DFT results

Compound & Symmetry & Case & Method & Remark & Result \\
\hline
ZrNi2Ge3 & I4/mmm & - & r²SCAN & - & Vzz(Zr) 0.83 ×10²¹ V/m²; η of the EFG at Zr 0.00; absolute value of the nuclear quadrupole coupling constant of zirconium 3.55 MHz; highest-frequency Zr NQR line 1.06 MHz \\
Pd7Se4 & P2_12_12 & - & r²SCAN, for the best-conducting or the mean polarisation & above a zero of ε1 at 0.53 eV that is too damped to count & lowest plasmon energy (best-conducting or mean polarization) 17.50 eV \\
TaRh2Ir & P4/mmm & - & r²SCAN & - & ħω_p (intraband, unscreened) 5.54 eV; minimum unscreened plasma energy over polarizations 5.46 eV; lowest bulk plasmon energy 9.91 eV; fraction of incident sunlight absorbed by an opaque specimen 40 %; daylight transmittance of a 10 nm film 9 %; hyperbolic window width 0.00 eV \\
Ca3Pt3Ga & Cmcm & - & r²SCAN & - & ρ_calc 8.40 g/cm3; decomposition energy ΔEd (compound minus competing phases) 33 meV per atom; cohesive energy (E_coh) 4.73 eV/atom; DOS(EF) 0.39 per eV per atom \\
Sc3RuGa2Al3 & P-62m & - & r²SCAN & - & shear modulus μ 70.5 GPa; Young's modulus of elasticity 173 GPa; Poisson ratio (ν) 0.23; ρ_calc 4.79 g/cm3; bulk modulus of elasticity 106 GPa; elastic anisotropy index Aᵁ 0.18 \\
Y6CoBi2 & P-62m & no spin & r²SCAN & - & formation energy -0.51 eV/atom \\
interface of LaxY1−xAlO3 (x = 0.5) with BaxSr1−xTiO3 (x = 0.5), (001) orientation, at the in-plane lattice constant of Ba0.5Sr0.5GeO3 & - & - & a dielectric-dependent hybrid+SOC & - & Ev(La0.5Y0.5AlO3) - Ev(Ba0.5Sr0.5TiO3) -0.453 eV; calculated band gap of La0.5Y0.5AlO3 6.536 eV; calculated band gap of Ba0.5Sr0.5TiO3 3.298 eV \\
TiV2Cr2 & Cmcm & - & r²SCAN & - & unscreened plasma frequency 3.62 eV; vF,rms 2.63 ×10⁵ m/s; interconnect figure of merit ρλ 10.9 ×10⁻¹⁶ Ω m²; lowest free-carrier plasma energy 2.55 eV; Drude plasma energy (maximum over directions) 4.52 eV; electrical resistivity times electron mean free path (ρ·λ) for transport along the best axis 6.47 ×10⁻¹⁶ Ω m² \\
NbZr3N4 & Pmmm & - & GGA-PBEsol & - & ρ_calc 7.659 g/cm3; mean nearest-neighbour distance 2.244 angstrom; cell parameter a 3.194 angstrom; lattice parameter b 4.505 angstrom; c-axis lattice parameter 6.367 angstrom; mean bond length between the Nb site and its 6 nearest neighbours 2.250 angstrom \\
ZrPd2P2 & P-3m1 & - & GGA-PBEsol & - & average volume per atom 16.1 Å3/atom \\
Cu2NpRuO8 & Cmmm & - & r²SCAN+U & - & μ_Np 0.95 μ_B \\
WMo2Al & Ama2 & - & GGA-PBEsol & without LO-TO splitting & top zone-centre optical mode 357 cm-1 \\
C12H12FeN10O2 & P2_1/c & - & HSE & - & calculated Eg^dir 2.94 eV; calculated band gap in the presence of spin-orbit coupling 2.93 eV \\
Au6Zn2In & C2/m & - & r²SCAN & - & worst-axis resistivity scaling figure of merit ρ0 × λ 13.4 ×10⁻¹⁶ Ω m² \\
MgAl2Se4 & P-42m & - & revPBE0 & - & calculated min. direct gap 3.968 eV \\
W2Pd2AgAu & Imma & at 12 gigapascals & SCAN+rVV10 & - & DOS near EF (about ±0.4 eV) 0.410 states/eV per atom \\